{"compound": "rhombohedral LuH2Br", "space_group": "R-3m", "method": "PET-OMAD-S+D3(BJ) (machine-learned potential)", "elastic constant C44 [GPa]": 16.04, "Poisson's ratio (Hill average)": 0.284}
{"compound": "rhombohedral Mo6SrSe8", "space_group": "R-3", "method": "HSE", "calculated band gap [eV]": 0.00}
{"compound": "CsLuS2", "space_group": "R-3m", "system": "at 300 K", "method": "r2SCAN+rVV10", "frequency below which heat is carried (50%) [cm-1]": 51, "frequency below which heat is carried (90%) [cm-1]": 107}
{"compound": "Sc2InS", "space_group": "R-3m", "method": "r2SCAN+rVV10", "volume [Å³ per atom]": 20.6}
{"compound": "amorphous Sb–Se–S (28 at.% Sb, 52 at.% Se and 20 at.% S)", "method": "r2SCAN+rVV10", "density [g/cm³]": 4.663, "mean bond length [Å]": 2.546}
{"compound": "La6Pd5Pt", "space_group": "Immm", "method": "r²SCAN", "plasma frequency [eV]": 4.86, "rms Fermi velocity [×10⁵ m/s]": 5.41, "resistivity times mean free path [×10⁻¹⁶ Ω m²]": 11.9, "lowest plasma frequency [eV]": 4.73, "highest plasma frequency [eV]": 4.97, "resistivity times mean free path along best axis [×10⁻¹⁶ Ω m²]": 11.3}
{"compound": "cubic TiPd3Se4", "space_group": "P-43m", "method": "r2SCAN+rVV10", "electrons per atom (filled shells, Pd 4d)": 9.0, "band centre from the Fermi level (filled shells, Pd 4d) [eV]": -3.15, "electrons per atom (filled shells, Ti 3d)": 2.9, "band centre from the Fermi level (filled shells, Ti 3d) [eV]": -2.29, "electrons per atom (filled shells, Se 4p)": 4.4, "band centre from the Fermi level (filled shells, Se 4p) [eV]": -3.72}
{"compound": "triclinic Na6Cu9P8O32", "space_group": "P-1", "method": "r²SCAN", "energy above hull [meV/atom]": 0.0, "cohesive energy [eV/atom]": 4.81, "density [g/cm³]": 3.89}